DFT results

| Formula | Space group | Functional | Result |
|---|---|---|---|
| monoclinic Ba$_2$Ag$_2$Zn$_3$ | C2/m, No. 12 | r2SCAN | ε″ (interband, 0.5 eV) 63; ε″ (interband, 0.75 eV) 51; ε″ (interband, 1 eV) 34; ε″ (interband, 1.25 eV) 23; ε″ (interband, 1.5 eV) 18; ε″ (interband, 2 eV) 10 |
| monoclinic Cs$_4$SBrF | P2$_1$/m, No. 11 | r2SCAN+rVV10 | CBM effective mass 0.48 m_e |